Calculated properties

Formula; Symmetry; System; Functional; Median MFP of heat-carrying phonons [nm]; Median heat-carrier speed [km s⁻¹]; Median lifetime of heat-carrying phonons [ps]
AlRhZrMg; F-43m; temperature: 600 K; r2SCAN; 15; 2.9; 4.6
SrAl4O7; C2/c; at 300 K; r2SCAN; 51; 3.4; 12